Simulation summary

Within r2SCAN+U+rVV10 and HSE06, Ge2WF8 (space group P-1) is found to have a frequency of the most intense IR-active phonon of 458 cm⁻¹, a maximum IR mode intensity of 807 km/mol, an IR intensity summed over all modes of 3902 km/mol and a maximum polar-mode LO frequency ω_LO of 644 cm⁻¹.
Cl2 O2 U1 (space group Pnma, #62) was studied in r2SCAN, where its frequency of the most intense IR-active phonon equals 786 cm⁻¹, its maximum IR mode intensity equals 645 km/mol, its IR intensity summed over all modes equals 2629 km/mol and its maximum polar-mode LO frequency ω_LO equals 994 cm⁻¹.